Simulation summary

When CdAlGeN3 [P21] is calculated with HSEsol, the unit cell volume is 142.1 Å³, the number of atoms in the cell is 12 and the volume per atom is 11.84 Å³.

We ran r2SCAN on ellisite (Tl₃AsS₃) [R3m] and found that its unit cell volume (hexagonal axes, 21 atoms) is 580.2 Å³.

When PbSiC₂ [P4̄m2] is calculated with PBE+D3, the unit-cell volume is 55.52 Å³, the number of atoms in the cell is 4 and the volume per atom is 13.88 Å³.

We ran HSE06 on Ba₂₄W₇MoO₄₈ [Fm3̄m] and found that its volume of the unit cell is 5510 Å³, its number of formula units Z is 4 and its volume per atom is 17.22 Å³.

We ran r2SCAN on L12 Pt₃Pb and found that its unit cell volume (Z = 1) is 68.79 Å³.

We ran r2SCAN on Y2TiN3 [Immm] and found that its cell volume V is 153.0 Å³, its number of atoms in the cell is 12 and its volume per atom is 12.75 Å³.

We ran HSE12s on W₂Al [I4/mcm] and found that its conventional cell volume is 180.9 Å³, its number of atoms in the cell is 12 and its volume per atom is 15.08 Å³.

When Ag₂PbO₂ [C2/c] is calculated with r2SCAN+rVV10, the volume of the conventional unit cell (Z = 4) is 341.2 Å³ and the volume per atom is 17.06 Å³.

We ran r2SCAN on Mg₂Zn₃O₅ [R3̄m] and found that its unit cell volume (hexagonal axes) is 286.8 Å³, its number of atoms in the cell is 30 and its volume per atom is 9.560 Å³.

When Ca₂Pt₃O₈ [C2/m] is calculated with r2SCAN, the unit-cell volume is 340.6 Å³ and the number of formula units Z is 2.

We ran r2SCAN on Ba₁₃GeO₁₄ [P2₁/m] and found that its unit-cell volume (56 atoms) is 1184 Å³.

We ran vdW-DF-cx on CaZn3Cu2 [P6/mmm] and found that its unit-cell volume is 95.50 Å³ and its number of atoms in the cell is 6.

When PtAu2Cu [Cmmm] is calculated with PET-OMat-S (machine-learned potential), the cell volume V (8 atoms) is 127.7 Å³.

We ran PBE on ilmenite NaSbO₃ [R3̄] and found that its unit cell volume (hexagonal axes) is 409.2 Å³, its number of formula units Z is 6 and its volume per atom is 13.64 Å³.

We ran SevenNet-l3i5 (machine-learned potential) on V₂PtSi₂ [P4/mbm] and found that its cell volume V (10 atoms) is 137.2 Å³.

When B2 CoAl [Pm3̄m] is calculated with EAM (force field), the volume of the conventional unit cell (2 atoms) is 26.15 Å³ and the volume per atom is 13.08 Å³.

We ran r2SCAN+rVV10 on Na₂ZnGeS₄ [Pc] and found that its unit-cell volume is 349.8 Å³ and its number of atoms in the cell is 16.

We ran vdW-DF-C09 on Hf₃N [P6₃22] and found that its cell volume (8 atoms) is 136.5 Å³.

When Sn2Hg2SeTe3 [R-3m] is calculated with r2SCAN, the conventional cell volume (hexagonal axes) is 692.8 Å³ and the number of formula units Z is 3.

We ran PBEsol on AuInSn [P4/nmm] and found that its cell volume (Z = 2) is 135.2 Å³.

We ran PBEsol+D3 on CsZnAs [C2/m] and found that its cell volume (12 atoms) is 369.9 Å³.

We ran r2SCAN on Mn₅Co [C2/m] and found that its volume of the unit cell is 163.9 Å³ and its number of formula units Z is 2.

We ran r2SCANh on Hf₇Sn₃O₂₀ [Pc] and found that its unit cell volume (Z = 2) is 694.2 Å³.

We ran SevenNet-l3i5 (machine-learned potential) on GaBP₂ [P3m1] and found that its cell volume is 124.7 Å³ and its number of formula units Z is 2.